First-principles data

Within r2SCAN with HSE06 band edges, Mg on the Dy site (Mg_Dy) in RbDyO2 in R-3m is found to have a unpaired electrons outside 4f shells (charge +1) of 0.00, a unpaired electrons outside 4f shells (charge 0) of 1 and a unpaired electrons outside 4f shells (charge -1) of 0.00. Within r2SCAN with HSE06 band edges, Ce on the Ho site (Ce_Ho) in xenotime-type holmium arsenate is found to have a unpaired electrons outside 4f shells (charge +1) of 0.00, a unpaired electrons outside 4f shells (charge 0) of 1, a unpaired electrons outside 4f shells (charge -2) of 1 and a unpaired electrons outside 4f shells (charge -3) of 0.00.